First-principles data

Formula & Space group & Case & Method & Remark & Result \\
\hline
BrCl & Cmcm & - & HSE06+D3 & - & min. optical phonon freq. at Γ (imag. as negative) -128.9 cm-1 \\
Cu2Se & C2/m & - & rVV10 & - & min. optical phonon freq. at Γ (imag. as negative) 56.15 cm-1 \\
Li3LaBi2 & P-3m1 & - & DFT (r2SCAN) & - & min. optical phonon freq. at Γ (imag. as negative) 63.38 cm-1 \\
Na3LiSr2O4 & Cm & +2% (100) biaxial strain, out-of-plane dimension fixed & DFT-PBEsol & - & min. optical phonon freq. at Γ (imag. as negative) 85.40 cm-1; direction-averaged optical dielectric constant 3.445; mean long-wavelength refractive index 1.856 \\
FrSr2F5 & I4/mmm & - & hybrid DFT (HSE06) & - & min. optical phonon freq. at Γ (imag. as negative) -26.81 cm-1 \\
PtAg3 & Pm-3m & ε_[001] = +1%, uniaxial & MACE-MPA-0 (machine-learned potential) & - & min. optical phonon freq. at Γ (imag. as negative) 96.56 cm-1 \\
CdGePAs & R3m & - & DFT-PBEsol & - & min. optical phonon freq. at Γ (imag. as negative) 51.26 cm-1 \\
4H-Ag & P63/mmc & -1.2% uniaxial strain along [11-20] & GFN1-xTB (tight binding) & - & min. optical phonon freq. at Γ (imag. as negative) 44.46 cm-1 \\
GaAlSb2 & P2/m & - & DFT (r2SCAN) & - & min. optical phonon freq. at Γ (imag. as negative) 39.87 cm-1; directionally averaged lattice thermal conductivity κL at 300 K 21.01 W/m·K; average lattice thermal conductivity of the isotopically pure crystal at 300 K 21.37 W/m·K \\
CrSe2 & Pa-3 & at the lattice parameters of CrS2 & DFT-PBEsol & - & min. optical phonon freq. at Γ (imag. as negative) 85.91 cm-1 \\
CsCO3 & R-3c & - & DFT-PBEsol & - & min. optical phonon freq. at Γ (imag. as negative) 18.13 cm-1 \\
SrCu2O2 & I41/amd & ε_[110] = +0.8%, uniaxial & DFT (r2SCAN) & - & min. optical phonon freq. at Γ (imag. as negative) 56.70 cm-1; direction-averaged optical dielectric constant 5.552; mean long-wavelength refractive index 2.356 \\
Y2O2Se & P-3m1 & - & DFT-PBEsol & - & min. optical phonon freq. at Γ (imag. as negative) 138.9 cm-1; directionally averaged lattice thermal conductivity κL at 300 K 14.88 W/m·K; κph(300 K) perpendicular to the c axis 15.33 W/m·K; c-axis component of the lattice thermal conductivity tensor at 300 K 13.99 W/m·K; average lattice thermal conductivity of the isotopically pure crystal at 300 K 15.50 W/m·K \\
TiNbCoSi2 & I-4m2 & - & DFT-PBEsol & - & min. optical phonon freq. at Γ (imag. as negative) 53.20 cm-1 \\
MnFe5P & P4/mmm & - & DFT (r2SCAN) & doubtful: it relaxed to a cell whose proportions differ from the given one's by over 8% & min. optical phonon freq. at Γ (imag. as negative) 127.6 cm-1 \\
LuTaS4 & C2/c & ε_[001] = +1.5%, uniaxial & DFT-PBEsol & - & min. optical phonon freq. at Γ (imag. as negative) 69.51 cm-1 \\
Sc2TiGaC & P4/mmm & - & DFT-PBEsol & - & min. optical phonon freq. at Γ (imag. as negative) 127.1 cm-1 \\
Fe5Ni & P4/mmm & ε_[001] = +3%, uniaxial & DFT-PBEsol & not the ground state & min. optical phonon freq. at Γ (imag. as negative) 80.44 cm-1 \\
Pt2AgSn & Fm-3m & - & DFT-PBEsol & - & min. optical phonon freq. at Γ (imag. as negative) 85.25 cm-1 \\
SO2 & P212121 & under +4.5% shear between [001] and [010] & r²SCAN+D3(BJ) & - & min. optical phonon freq. at Γ (imag. as negative) 54.24 cm-1 \\
Pb3SnS4 & R-3m & - & DFT (LDA) & - & min. optical phonon freq. at Γ (imag. as negative) 40.55 cm-1 \\
Sc2TiAl & Fm-3m & - & DFT-PBEsol & - & min. optical phonon freq. at Γ (imag. as negative) 170.3 cm-1 \\
K2MgGeCl6 & R-3 & - & DFT-PBEsol & - & min. optical phonon freq. at Γ (imag. as negative) -25.34 cm-1; direction-averaged optical dielectric constant 3.441; mean long-wavelength refractive index 1.855; linear birefringence (e-ray index minus o-ray index) -0.022 \\
Ni4GaGe3 & Im-3m & - & DFT (r2SCAN) & - & min. optical phonon freq. at Γ (imag. as negative) 31.09 cm-1 \\